Calculated properties

## Hf8Ag2CuNi (space group I4/mmm)
GGA-PBEsol results
compression modulus: 131 GPa

## aluminum selenide (space group #109), substitutional Zn impurity at the Al site, substituted fraction x = 1/16
HSE results
calculated maximum bandgap in the neighbourhood of the Fermi energy: 3.221 eV
calculated HOMO-LUMO energy gap ΔE_HL: 0.000 eV
observed: undoped Al2Se3 (defect wurtzite, P63mc): band gap 3.1 eV (300 K)

## SrCu (space group #194)
SevenNet-l3i5 (machine-learned potential) results
elastic modulus C44: 8.49 GPa
ν_VRH: 0.322
polycrystalline P-wave velocity: 3.229 km s⁻¹
v_t (polycrystal): 1.656 km s⁻¹
θ_D from the mean sound velocity: 175.1 K

## Ba3Pt7B2 (space group #166)
r²SCAN results
(V_xx − V_yy)/V_zz at the B site: 0.00

## LiNpO2(AsO4) (space group P-1)
r2SCAN+U results
distance to the convex hull: 0.0 meV per atom
mass density: 5.36 g cm⁻³

## rocksalt neodymium monoselenide
r2SCAN+rVV10 results
average Bader volume of Nd: 21.0 Å³
average Bader volume of Se: 31.5 Å³

## Mn2Au8Zn (space group #12)
r²SCAN results
average Bader volume of Mn: 11.2 Å³
average Bader volume of Au: 18.9 Å³
average Bader volume of Zn: 11.7 Å³

## La2AgAl7 (space group #115)
HSE results
remark: doubtful: it includes the strain energy of another functional's geometry
heat of formation: -0.46 eV/atom

## Ca2ZnN2 (space group I4/mmm), interstitial N
r2SCAN with HSE06 band edges results
N_unpaired (q = +1): 0.00
N_unpaired (q = 0): 1
N_unpaired (q = -1): 0.00

## cubic perovskite calcium stannate, spin polarisation off
r²SCAN results
heat of formation: -2.33 eV/atom

## Ca3Zn3Al(010) surface (space group #63), outermost layer 2 Ca, subsurface Zn
r²SCAN results
workfunction: 2.27 eV

## Pd2AgAu (space group I4/mmm)
r²SCAN results
mean atomic volume: 16.1 Å³ per atom

## FeCo2Pt4Ni (space group #10)
PBEsol+DMFT results
maximum PM-phase persistent d-shell moment: 2.634 Bohr magnetons
max. d-shell μ_inst: 2.860 Bohr magnetons

## chlorine azide (space group #36), at p = 1 GPa
TASK results
m_e*: 1.86 m_0

## Au4Bi3Sb (space group #221)
r2SCAN+rVV10 results
Au 5d orbital occupancy per atom: 9.6
occupied Au 5d band centre relative to E_F: -4.76 eV
Bi 6s orbital occupancy per atom: 1.9
occupied Bi 6s band centre relative to E_F: -11.08 eV
Bi 6p orbital occupancy per atom: 3.2
occupied Bi 6p band centre relative to E_F: -3.39 eV

## SrCo3O6 (space group #5)
r2SCAN+U results
calculated energy gap: 1.69 eV

## GaSb3(PO4)6 (space group R3)
r²SCAN results
electron effective mass for density of states calculations: 0.72 m_0
conduction band effective density of states N_c at room temperature: 1.5e+19 cm^-3
energy difference between the first and second conduction bands: 0.71 eV
effective mass of holes: 8.5 m_0
DOS effective mass m*_DOS (holes): 11 m_0
300 K effective density of valence-band states N_V: 9.2e+20 cm^-3

## Cu2CdGeSe2S2 (space group #5)
r²SCAN results
mass density: 5.19 g cm⁻³
decomposition energy ΔE_d (compound minus competing phases): 12 meV per atom
atomisation energy per atom: 3.43 eV/atom

## CoPd3Cu2 (space group #123)
r²SCAN results
heat of formation: -0.06 eV/atom

## lanthanum vanadate (space group #14), interstitial vanadium, at the allowed chemical potentials that minimize its formation energy
r2SCAN with HSE06 band edges results
defect formation energy of the +5 charge state for E_F at the valence band edge: -10.90 eV
defect formation energy of the +4 charge state for E_F at the valence band edge: -9.40 eV
defect formation energy of the +3 charge state for E_F at the valence band edge: -7.22 eV
defect formation energy of the +2 charge state for E_F at the valence band edge: -4.63 eV
defect formation energy of the +1 charge state for E_F at the valence band edge: -1.13 eV
defect formation energy of the 0 charge state for E_F at the valence band edge: 2.85 eV

## Ba8Bi4O17 (space group #1), holes
r2SCAN with spin–orbit coupling results
remark: The undoped crystal's own electrons and holes change the coefficient by 10 μV/K or more up to 10¹⁸ per cm³ at 900 K, and the second set's often at heavier doping and lower temperature too. Those values hang on the gap, and on giving electrons and holes the same relaxation time. r2SCAN usually makes a gap too narrow. HSE06 gives these bands a gap of 1.60 eV
thermoelectric power at 900 K and a carrier density of 1e+18 cm⁻³: 562 uV/K
thermoelectric power at 900 K and a carrier density of 1e+19 cm⁻³: 388 uV/K
thermoelectric power at 900 K and a carrier density of 1e+20 cm⁻³: 190 uV/K
thermoelectric power at 900 K and a carrier density of 1e+21 cm⁻³: 13 uV/K

## Mg3STe2 (space group #44)
r²SCAN results
lowest zone-center optical phonon frequency (negative if imaginary): 56.84 cm⁻¹

## Ca2AgWO6 (space group #1)
r²SCAN results
W–O nearest-neighbor distance: 1.86 angstrom
Ag–O nearest-neighbor distance: 2.12 angstrom
Ca–O nearest-neighbor distance: 2.26 angstrom

## Zr5Sb4 (space group #193)
r²SCAN results
vibrational free energy F_vib at T = 50 K: 25 meV per atom
vibrational free energy F_vib at T = 100 K: 21 meV per atom
vibrational free energy F_vib at T = 200 K: -1 meV per atom
vibrational free energy F_vib at T = 298 K: -34 meV per atom
vibrational free energy F_vib at T = 600 K: -180 meV per atom
vibrational free energy F_vib at T = 1000 K: -433 meV per atom

## Al2BiAs (space group #122), holes
HSE06 with spin–orbit coupling results
thermoelectric power at 900 K and a carrier density of 1e+18 cm⁻³: 608 uV/K
thermoelectric power at 900 K and a carrier density of 1e+19 cm⁻³: 416 uV/K
thermoelectric power at 900 K and a carrier density of 1e+20 cm⁻³: 231 uV/K
thermoelectric power at 900 K and a carrier density of 1e+21 cm⁻³: 90 uV/K

## Al5O8 (space group #186)
r²SCAN results
remark: without LO-TO splitting
highest optical phonon frequency at Γ: 832 cm⁻¹

## La4Rh7Sb6 (space group #229)
r²SCAN results
Sb 5s orbital occupancy per atom: 1.5
occupied Sb 5s band centre relative to E_F: -10.11 eV
Sb 5p orbital occupancy per atom: 3.3
occupied Sb 5p band centre relative to E_F: -3.69 eV

## La2CeP3 (space group #164)
r2SCAN+rVV10 results
net magnetization: 0.14 μ_B/atom

## NbNi15Sb4 (space group #123)
r²SCAN results
net magnetization: 0.11 μ_B/atom

## MnIr5 (space group #10)
r²SCAN results
shear modulus: 194 GPa
elastic modulus (E): 483 GPa
Poisson's ratio σ: 0.24
mass density: 20 g cm⁻³
hydrostatic bulk modulus: 312 GPa
Ranganathan–Ostoja-Starzewski anisotropy index: 0.31

## ScMn2C2 (space group #70)
r²SCAN results
remark: metallic, and in good metals electrons carry most of the heat
ratio of bulk to shear moduli (K/G): 2.53
longitudinal sound velocity v_L: 7.53 km s⁻¹
S-wave velocity V_S: 3.83 km s⁻¹
Debye-averaged speed of sound: 4.29 km s⁻¹
Debye temperature T_D: 579 K
minimum lattice thermal conductivity: 1.7 W/mK

## Sr4MgIn2 (space group #166)
r²SCAN results
perceptual lightness L*: 77
redness (a*): -3
CIELAB b* (+ yellow, − blue): -6
metric chroma C*_ab: 6